{"compound": "RhTaGe", "space_group": "F-43m", "system": "at a temperature of 300 K", "method": "r²SCAN", "heat-carrier mean free path (median) [nm]": 75, "κ-weighted median phonon speed [km s⁻¹]": 2.7, "κ-weighted median phonon relaxation time [ps]": 21}
{"compound": "Ga2InN3", "space_group": "Cc", "method": "r2SCAN + spin-orbit coupling", "remark": "The undoped crystal's own electrons and holes change the coefficient by 10 μV/K or more up to 10¹⁸ per cm³ at 900 K, and the second set's often at heavier doping and lower temperature too. Those values hang on the gap, and on giving electrons and holes the same relaxation time. r2SCAN usually makes a gap too narrow. HSE06 gives these bands a gap of 1.92 eV", "undoped thermopower S at 900 K with relaxation time inversely proportional to the DOS [μV/K]": -597}
{"compound": "C12H12N2O2", "space_group": "P2_1/c", "method": "r2SCAN+rVV10", "C 2p electron count per atom (filled states)": 2.8, "normalized first moment of the occupied C 2p projected density of states about the VBM [eV]": -4.69, "H 1s electron count per atom (filled states)": 0.7, "normalized first moment of the occupied H 1s projected density of states about the VBM [eV]": -5.56, "O 2p electron count per atom (filled states)": 4.8, "normalized first moment of the occupied O 2p projected density of states about the VBM [eV]": -3.03}
{"compound": "ZB indium phosphide", "system": "substitutional oxygen impurity at the phosphorus site, growth conditions most conducive to defect formation", "method": "r2SCAN+rVV10 with HSE06 band edges", "defect formation energy at the valence band maximum (q = +1) [eV]": 0.85, "defect formation energy at the valence band maximum (q = 0) [eV]": 1.84, "defect formation energy at the valence band maximum (q = -1) [eV]": 3.17, "defect formation energy at the valence band maximum (q = -2) [eV]": 5.46}
{"compound": "half-Heusler BiPdLa", "method": "r2SCAN+rVV10", "La 5d electron count per atom (filled states)": 2.1, "normalized first moment of the occupied La 5d projected density of states about the VBM [eV]": -2.38, "La 4f electron count per atom (filled states)": 0.2, "normalized first moment of the occupied La 4f projected density of states about the VBM [eV]": -2.33, "Pd 4d electron count per atom (filled states)": 9.3, "normalized first moment of the occupied Pd 4d projected density of states about the VBM [eV]": -3.24}
{"compound": "Pd2Ni3CuTe8", "space_group": "R3m", "method": "r²SCAN", "Cu-3d N(EF) per eV per Cu atom": 0.17, "Ni-3d N(EF) per eV per Ni atom": 0.69, "Pd-4d N(EF) per eV per Pd atom": 0.31, "Te-5s N(EF) per eV per Te atom": 0.040, "Te-5p N(EF) per eV per Te atom": 0.54}
{"compound": "ordered Cs1.5Na0.5BeF4", "space_group": "P-3m1", "method": "r²SCAN", "electron DOS mass mde [m₀]": 0.49, "effective density of states in the conduction band at 300 K [per cm³]": 8.6e+18, "gap to the next-higher conduction band [eV]": 0.94, "mh [m₀]": 10, "hole DOS effective mass [m₀]": 14, "effective density of states in the valence band at 300 K [per cm³]": 1.3e+21}
{"compound": "Sr2CoB2O6", "space_group": "C2/m", "system": "(1 1 -2) face, outermost layer O, subsurface O and Sr", "method": "r2SCAN+U", "surface energy γ [J m⁻²]": 0.67}